First-principles data

Co2GePt2Si (P4mm, No. 99) | r2SCAN | Ge 4p orbital occupancy per atom 3.0 | band center ε_4p − EF of occupied Ge states -4.80 eV | Si 3p orbital occupancy per atom 2.9 | band center ε_3p − EF of occupied Si states -5.12 eV
BaAu9Bi2 (R-3m) | r2SCAN | Ba 5p orbital occupancy per atom 6.0 | band center ε_5p − EF of occupied Ba states -13.70 eV | Au 5d orbital occupancy per atom 9.8 | band center ε_5d − EF of occupied Au states -4.38 eV | Bi 6s orbital occupancy per atom 2.0 | band center ε_6s − EF of occupied Bi states -10.85 eV
CoHfMg30O32 (P4/mmm, No. 123) | r2SCAN+U | Co 3d orbital occupancy per atom 7.9 | mean energy of the filled cobalt 3d states measured from the valence band edge -2.54 eV | Hf 5d orbital occupancy per atom 2.4 | mean energy of the filled hafnium 5d states measured from the valence band edge -5.86 eV | O 2p orbital occupancy per atom 5.5 | mean energy of the filled oxygen 2p states measured from the valence band edge -7.10 eV
Br6CCsLa3 (C2/m, No. 12) | r2SCAN+rVV10 | C 2p orbital occupancy per atom 3.0 | mean energy of the filled carbon 2p states measured from the valence band edge -3.88 eV | Br 4p orbital occupancy per atom 5.4 | mean energy of the filled bromine 4p states measured from the valence band edge -5.08 eV
Al20CaV2 (Fd-3m, No. 227) | r2SCAN | V 3d orbital occupancy per atom 4.3 | band center ε_3d − EF of occupied V states -2.12 eV | Al 3p orbital occupancy per atom 2.1 | band center ε_3p − EF of occupied Al states -4.27 eV
Br2HY (R3m, No. 160) | r2SCAN+rVV10 | Y 4d orbital occupancy per atom 1.9 | H 1s orbital occupancy per atom 1.2 | mean energy of the filled hydrogen 1s states measured from the valence band edge -2.30 eV | Br 4p orbital occupancy per atom 5.3 | mean energy of the filled bromine 4p states measured from the valence band edge -2.11 eV
C14H12N2O6Zn (C2/c, No. 15) | r2SCAN+rVV10 | N 2p orbital occupancy per atom 3.2 | mean energy of the filled nitrogen 2p states measured from the valence band edge -4.05 eV | H 1s orbital occupancy per atom 0.6 | mean energy of the filled hydrogen 1s states measured from the valence band edge -6.27 eV | Zn 3d orbital occupancy per atom 9.9 | mean energy of the filled zinc 3d states measured from the valence band edge -4.78 eV
Gd4NiO4Se4 (C2/m, No. 12) | r2SCAN | Gd 5d orbital occupancy per atom 1.3 | mean energy of the filled gadolinium 5d states measured from the valence band edge -3.83 eV | Gd 4f orbital occupancy per atom 7.1 | mean energy of the filled gadolinium 4f states measured from the valence band edge -4.52 eV | Ni 3d orbital occupancy per atom 8.4 | mean energy of the filled nickel 3d states measured from the valence band edge -2.39 eV
Yb3Ag2 (P4/mbm) | r2SCAN | Yb 5d orbital occupancy per atom 1.7 | band center ε_5d − EF of occupied Yb states -2.03 eV | Yb 4f orbital occupancy per atom 13.8 | band center ε_4f − EF of occupied Yb states -0.34 eV | Ag 4d orbital occupancy per atom 9.7 | band center ε_4d − EF of occupied Ag states -5.33 eV
AuIn3Ir (P2, No. 3) | r2SCAN | In 5p orbital occupancy per atom 1.9 | band center ε_5p − EF of occupied In states -3.56 eV
CoF6LiSc (P-31c, No. 163) | r2SCAN+U | Co 3d orbital occupancy per atom 7.1 | mean energy of the filled cobalt 3d states measured from the valence band edge -2.04 eV | Sc 3d orbital occupancy per atom 1.0 | mean energy of the filled scandium 3d states measured from the valence band edge -4.28 eV | F 2p orbital occupancy per atom 5.7 | mean energy of the filled fluorine 2p states measured from the valence band edge -3.59 eV
GaLaO8V2 (P-3m1, No. 164) | r2SCAN | La 5d orbital occupancy per atom 1.0 | mean energy of the filled lanthanum 5d states measured from the valence band edge -2.62 eV | La 4f orbital occupancy per atom 0.2 | mean energy of the filled lanthanum 4f states measured from the valence band edge -1.55 eV | Ga 4s orbital occupancy per atom 0.4 | mean energy of the filled gallium 4s states measured from the valence band edge -6.28 eV
CCdCoY2 (P4/mmm, No. 123) | r2SCAN | C 2p orbital occupancy per atom 3.4 | band center ε_2p − EF of occupied C states -3.44 eV
Ag8Ca3 (C2/m, No. 12) | r2SCAN | Ag 4d orbital occupancy per atom 9.9 | band center ε_4d − EF of occupied Ag states -4.92 eV
La3PdSi3 (C2/m, No. 12) | r2SCAN | Si 3p orbital occupancy per atom 2.9 | band center ε_3p − EF of occupied Si states -2.47 eV
FeLi4NbO12Te2 (P1, No. 1) | r2SCAN+U | Fe 3d orbital occupancy per atom 5.6 | mean energy of the filled iron 3d states measured from the valence band edge -5.43 eV | Nb 4d orbital occupancy per atom 2.5 | mean energy of the filled niobium 4d states measured from the valence band edge -4.12 eV | Te 5s orbital occupancy per atom 0.7 | mean energy of the filled tellurium 5s states measured from the valence band edge -9.59 eV